Simulation summary

r²SCAN+U gives BaMgWF7 [P21/c] a heat of formation of -3.43 eV/atom.